compound, space group, theory, POP share of the total hole scattering rate at 900 K (pure crystal) [%], AMSET p-type PF_best/PF_worst at 900 K and the optimal doping for the best axis, "p-type PF_max (AMSET, best axis, 900 K) [μW/(cm K²)]", p-type conductivity at p = 10¹⁹ cm⁻³ and 900 K (AMSET) [S/cm], hole mobility at p = 10¹⁹ cm⁻³ and 900 K (AMSET) [cm²/(V s)]
In₂S₈Zn₅, "I4̄m2, tetragonal", "AMSET without the carriers' screening of phonons (r2SCAN's bands fitted to HSE06's, with spin-orbit coupling)", 95, 1.0, 7.0, 3, 2